Calculated properties

* triclinic O11 S2 Sr3 Te1 (P1, triclinic): r2SCAN meta-GGA unit cell volume 315.2 Å³, number of atoms in the cell 17
* monoclinic Au6 In5 (C2/m, monoclinic): r2SCAN meta-GGA conventional cell volume (22 atoms) 466.4 Å³, volume per atom 21.20 Å³
* orthorhombic ordered Sn0.125Ge0.875 (Pmm2, orthorhombic): PET-MAD-S 1.6 (machine-learned potential) cell volume V (8 atoms) 195.7 Å³, volume per atom 24.46 Å³
* monoclinic Si4 Sr5 (C2/m, monoclinic): MACE-MPA-0 (machine-learned potential) volume of the conventional unit cell (18 atoms) 528.9 Å³, volume per atom 29.39 Å³
* PtO2 (R-3m): HSE06+D3 cell volume V (hexagonal axes, Z = 3) 107.8 Å³
* tetragonal Cu1 Rh4 Sc5 (P4/mmm, tetragonal): GGA-PBEsol volume of the unit cell (Z = 1) 163.1 Å³
* tetragonal Be5 Se1 Te4 (I-4, tetragonal): HSEsol cell volume 415.6 Å³, number of formula units Z 2, volume per atom 20.78 Å³
* cubic Ag2 Al1 Mg1 (Fm-3m, cubic): GGA-PBE unit cell volume 277.4 Å³, number of atoms in the cell 16
* tetragonal Ba1 Cu2 La1 O5 (P4/mmm, tetragonal): r2SCAN meta-GGA unit-cell volume (Z = 2) 243.0 Å³
* trigonal Ba1 Cu2 Ge1 Se4 (P3_121, trigonal): r²SCAN+rVV10 cell volume 589.9 Å³, number of atoms in the cell 24
* monoclinic Ag8 Cd2 Gd1 Na1 S8 Se8 Sn4 (C2, monoclinic): r²SCAN+rVV10 unit cell volume (Z = 2) 1628 Å³, volume per atom 25.43 Å³
* cubic F1 O1 Th1 (F-43m, cubic): r²SCAN+rVV10 conventional cell volume 182.5 Å³, number of atoms in the cell 12, volume per atom 15.21 Å³
* Sn2O3 (R-3): rev-vdW-DF2 unit cell volume (hexagonal axes, Z = 6) 517.5 Å³, volume per atom 17.25 Å³
* monoclinic Nb1 O6 Ru1 Sr2 (P2_1/c, monoclinic): r2SCAN meta-GGA cell volume 251.6 Å³, number of atoms in the cell 20, volume per atom 12.58 Å³
* BaMgAu2Si2 (P-3m1): r2SCAN meta-GGA unit cell volume 130.0 Å³, number of formula units Z 1
* tetragonal C1 Si7 (P-4m2, tetragonal): PET-OMAD-S (machine-learned potential) unit-cell volume 137.9 Å³, number of atoms in the cell 8